With r2SCAN meta-GGA, we obtain for Cu3Ga2 [C2/m] an E$_{hull}$ of 70 meV atom⁻¹, an energy of cohesion of 3.52 eV atom⁻¹, a N(E$_F$) of 0.26 per eV per atom, an unenhanced Sommerfeld coefficient γ of 3.10 mJ/(mol K²) and a theoretical density of 8.56 g/cm^3.
With r2SCAN meta-GGA, we obtain for V5Cr3 [P4/mmm] an E$_{hull}$ of 20 meV atom⁻¹, an energy of cohesion of 4.21 eV atom⁻¹, a N(E$_F$) of 0.99 per eV per atom, an unenhanced Sommerfeld coefficient γ of 18.72 mJ/(mol K²) and a theoretical density of 6.75 g/cm^3.
With r2SCAN meta-GGA, we obtain for tetragonal Zn$_4$Ag$_8$Sr [I4/mmm, #139] an E$_{hull}$ of 0.0 meV atom⁻¹, an energy of cohesion of 2.49 eV atom⁻¹, a N(E$_F$) of 0.34 per eV per atom, an unenhanced Sommerfeld coefficient γ of 10.3 mJ/(mol K²) and a theoretical density of 8.69 g/cm^3.
Calculations on CuIrI6 [C2/m] with PBEsol+DMFT yield a γ$_{el}$ of 17.872 mJ/(mol K²).